According to r2SCAN+rVV10, Cs3Te22 (I4/m) has an energy above hull of 12 meV/atom, a cohesive energy of 2.57 eV/atom, a states at Fermi level of 0.25 per eV per atom, an unenhanced Sommerfeld coefficient of 14.8 mJ/(mol K²), a density of 5.69 g/cm³ and a formation energy with spin-orbit coupling of -0.277 eV/atom.
At the DFT (r2SCAN) level, MgSr12Zn5 (Immm) shows an energy above hull of 25 meV/atom, a cohesive energy of 1.80 eV/atom, a states at Fermi level of 0.78 per eV per atom, an unenhanced Sommerfeld coefficient of 33.3 mJ/(mol K²) and a density of 3.26 g/cm³.
At the DFT (r2SCAN) level, YbCu4In (F-43m) shows an energy above hull of 0.0 meV/atom, a cohesive energy of 3.60 eV/atom, a states at Fermi level of 0.65 per eV per atom, an unenhanced Sommerfeld coefficient of 9.24 mJ/(mol K²), a density of 9.83 g/cm³ and a formation energy with spin-orbit coupling of -0.277 eV/atom. As measured, it has a Sommerfeld coefficient of 49.98 mJ/(mol K²) (C15b (AuBe5 type), low-temperature phase below valence transition).
At the DFT (r2SCAN) level, IrLi3Na2O6 (C2/m) shows an energy above hull of 47 meV/atom, a cohesive energy of 4.11 eV/atom, a states at Fermi level of 0.34 per eV per atom, an unenhanced Sommerfeld coefficient of 9.5 mJ/(mol K²), a density of 4.81 g/cm³ and a formation energy with spin-orbit coupling of -1.535 eV/atom.
According to DFT (r2SCAN), CrNa2S6Sb2 (C2/m) has an energy above hull of 58 meV/atom, a cohesive energy of 3.36 eV/atom, a states at Fermi level of 0.30 per eV per atom, an unenhanced Sommerfeld coefficient of 7.8 mJ/(mol K²), a density of 3.59 g/cm³ and a formation energy with spin-orbit coupling of -0.764 eV/atom.
According to DFT (r2SCAN), GaIr2SnSr (P4/nmm) has an energy above hull of 28 meV/atom, a cohesive energy of 5.00 eV/atom, a states at Fermi level of 0.38 per eV per atom, an unenhanced Sommerfeld coefficient of 4.50 mJ/(mol K²), a density of 10.61 g/cm³ and a formation energy with spin-orbit coupling of -0.549 eV/atom.
At the DFT (r2SCAN) level, FeGa2Ir2MgTi2 (P-4m2) shows an energy above hull of 62 meV/atom, a cohesive energy of 5.05 eV/atom, a states at Fermi level of 0.46 per eV per atom, an unenhanced Sommerfeld coefficient of 8.64 mJ/(mol K²), a density of 10.08 g/cm³ and a formation energy with spin-orbit coupling of -0.587 eV/atom.
According to DFT (r2SCAN), Mn4As3 (C2/m) has an energy above hull of 23 meV/atom, a cohesive energy of 3.49 eV/atom, a states at Fermi level of 0.28 per eV per atom, an unenhanced Sommerfeld coefficient of 4.55 mJ/(mol K²) and a density of 6.16 g/cm³.
According to r2SCAN+rVV10, Ta3SiTe6 (Pnma) has an energy above hull of 0.0 meV/atom, a cohesive energy of 4.93 eV/atom, a states at Fermi level of 0.37 per eV per atom, an unenhanced Sommerfeld coefficient of 8.7 mJ/(mol K²), a density of 8.52 g/cm³ and a formation energy with spin-orbit coupling of -0.437 eV/atom.
According to DFT (r2SCAN), Na2AuO2 (I4/mmm) has an energy above hull of 69 meV/atom, a cohesive energy of 3.31 eV/atom, a states at Fermi level of 0.49 per eV per atom, an unenhanced Sommerfeld coefficient of 5.75 mJ/(mol K²), a density of 6.25 g/cm³ and a formation energy with spin-orbit coupling of -1.069 eV/atom.
At the DFT (r2SCAN) level, Ga4LaNi6 (P-6m2) shows an energy above hull of 48 meV/atom, a cohesive energy of 4.33 eV/atom, a states at Fermi level of 0.62 per eV per atom, an unenhanced Sommerfeld coefficient of 16.2 mJ/(mol K²) and a density of 8.27 g/cm³.
At the DFT (r2SCAN) level, Ga2Rh2Sr (P4/nmm) shows an energy above hull of 39 meV/atom, a cohesive energy of 4.40 eV/atom, a states at Fermi level of 0.38 per eV per atom, an unenhanced Sommerfeld coefficient of 4.45 mJ/(mol K²) and a density of 7.57 g/cm³.
At the DFT (r2SCAN) level, AgAl2Sc3 (P4/mmm) shows an energy above hull of 10 meV/atom, a cohesive energy of 4.09 eV/atom, a states at Fermi level of 0.67 per eV per atom, an unenhanced Sommerfeld coefficient of 9.48 mJ/(mol K²) and a density of 4.20 g/cm³.
At the DFT (r2SCAN) level, BSnTi3 (P63/mmc) shows an energy above hull of 39 meV/atom, a cohesive energy of 5.25 eV/atom, a states at Fermi level of 0.43 per eV per atom, an unenhanced Sommerfeld coefficient of 5.10 mJ/(mol K²), a density of 5.83 g/cm³ and a formation energy with spin-orbit coupling of -0.551 eV/atom.
At the DFT (r2SCAN) level, Ta3V2W (Cmmm) shows an energy above hull of 88 meV/atom, a cohesive energy of 6.90 eV/atom, a states at Fermi level of 0.87 per eV per atom, an unenhanced Sommerfeld coefficient of 12.30 mJ/(mol K²), a density of 14.02 g/cm³ and a formation energy with spin-orbit coupling of -0.044 eV/atom.
According to DFT (r2SCAN), P3V4 (Cmcm) has an energy above hull of 0.0 meV/atom, a cohesive energy of 5.06 eV/atom, a states at Fermi level of 0.57 per eV per atom, an unenhanced Sommerfeld coefficient of 9.31 mJ/(mol K²) and a density of 5.33 g/cm³.
According to DFT (r2SCAN), Sr2MnRh3Ge4 (P-4m2) has an energy above hull of 131 meV/atom, a cohesive energy of 4.50 eV/atom, a states at Fermi level of 0.66 per eV per atom, an unenhanced Sommerfeld coefficient of 15.5 mJ/(mol K²) and a density of 7.21 g/cm³.
At the DFT (r2SCAN) level, Y2ScInO (P4/mmm) shows an energy above hull of 30 meV/atom, a cohesive energy of 5.08 eV/atom, a states at Fermi level of 0.74 per eV per atom, an unenhanced Sommerfeld coefficient of 8.75 mJ/(mol K²) and a density of 5.75 g/cm³.
At the DFT (r2SCAN) level, BInTi2Zr (P4/mmm) shows an energy above hull of 73 meV/atom, a cohesive energy of 5.19 eV/atom, a states at Fermi level of 0.27 per eV per atom, an unenhanced Sommerfeld coefficient of 3.15 mJ/(mol K²) and a density of 5.91 g/cm³.
According to DFT (r2SCAN), PtV8 (I4/mmm) has an energy above hull of 24 meV/atom, a cohesive energy of 5.01 eV/atom, a states at Fermi level of 0.99 per eV per atom, an unenhanced Sommerfeld coefficient of 20.88 mJ/(mol K²), a density of 8.31 g/cm³ and a formation energy with spin-orbit coupling of -0.233 eV/atom.
At the r2SCAN+rVV10 level, Ba6BiI3Se2 (C2/m) shows an energy above hull of 1 meV/atom, a cohesive energy of 4.01 eV/atom, a states at Fermi level of 0.37 per eV per atom, an unenhanced Sommerfeld coefficient of 10.4 mJ/(mol K²), a density of 5.33 g/cm³ and a formation energy with spin-orbit coupling of -1.865 eV/atom.
According to r2SCAN+rVV10, Rb4PdPtAs2 (C2/m) has an energy above hull of 0.0 meV/atom, a cohesive energy of 2.99 eV/atom, a states at Fermi level of 0.24 per eV per atom, an unenhanced Sommerfeld coefficient of 4.56 mJ/(mol K²), a density of 5.55 g/cm³ and a formation energy with spin-orbit coupling of -0.481 eV/atom.
At the DFT (r2SCAN) level, Ag9Bi2Ca (R-3m) shows an energy above hull of 110 meV/atom, a cohesive energy of 2.76 eV/atom, a states at Fermi level of 0.32 per eV per atom, an unenhanced Sommerfeld coefficient of 9.1 mJ/(mol K²), a density of 9.36 g/cm³ and a formation energy with spin-orbit coupling of -0.046 eV/atom.
At the DFT (r2SCAN) level, Au2ScZn2 (P21/m) shows an energy above hull of 48 meV/atom, a cohesive energy of 3.26 eV/atom, a states at Fermi level of 0.31 per eV per atom, an unenhanced Sommerfeld coefficient of 3.65 mJ/(mol K²), a density of 11.31 g/cm³ and a formation energy with spin-orbit coupling of -0.519 eV/atom.
According to DFT (r2SCAN), Ga4Ni5Y2 (Fmmm) has an energy above hull of 74 meV/atom, a cohesive energy of 4.42 eV/atom, a states at Fermi level of 0.59 per eV per atom, an unenhanced Sommerfeld coefficient of 15.2 mJ/(mol K²) and a density of 7.22 g/cm³.
At the DFT (r2SCAN) level, GaMgPd2 (Cmcm) shows an energy above hull of 6 meV/atom, a cohesive energy of 3.89 eV/atom, a states at Fermi level of 0.35 per eV per atom, an unenhanced Sommerfeld coefficient of 3.32 mJ/(mol K²) and a density of 8.52 g/cm³.
According to DFT (r2SCAN), FeCo2 (I4/mmm) has an energy above hull of 7 meV/atom, a cohesive energy of 4.85 eV/atom, a states at Fermi level of 0.62 per eV per atom, an unenhanced Sommerfeld coefficient of 4.41 mJ/(mol K²) and a density of 8.55 g/cm³.
According to DFT (r2SCAN), LaOs2Si2Yb (P4mm) has an energy above hull of 4 meV/atom, a cohesive energy of 5.92 eV/atom, a states at Fermi level of 0.74 per eV per atom, an unenhanced Sommerfeld coefficient of 10.50 mJ/(mol K²), a density of 10.11 g/cm³ and a formation energy with spin-orbit coupling of -0.655 eV/atom.
At the DFT (r2SCAN) level, La3Sn4Zn4 (Immm) shows an energy above hull of 40 meV/atom, a cohesive energy of 3.40 eV/atom, a states at Fermi level of 0.35 per eV per atom, an unenhanced Sommerfeld coefficient of 9.0 mJ/(mol K²), a density of 6.99 g/cm³ and a formation energy with spin-orbit coupling of -0.606 eV/atom.
At the DFT (r2SCAN) level, H12Ni2Ra3 (P-3m1) shows an energy above hull of 35 meV/atom, a cohesive energy of 2.80 eV/atom, a states at Fermi level of 0.07 per eV per atom, an unenhanced Sommerfeld coefficient of 2.9 mJ/(mol K²), a density of 5.84 g/cm³ and a formation energy with spin-orbit coupling of -0.349 eV/atom.
According to DFT (r2SCAN), Ba2Br2Cu3O4 (I4/mmm) has an energy above hull of 1 meV/atom, a cohesive energy of 4.37 eV/atom, a states at Fermi level of 0.12 per eV per atom, an unenhanced Sommerfeld coefficient of 3.2 mJ/(mol K²) and a density of 5.03 g/cm³.
According to DFT (r2SCAN), NbPdAl (I4mm) has an energy above hull of 17 meV/atom, a cohesive energy of 5.31 eV/atom, a states at Fermi level of 0.33 per eV per atom, an unenhanced Sommerfeld coefficient of 2.34 mJ/(mol K²) and a density of 8.09 g/cm³.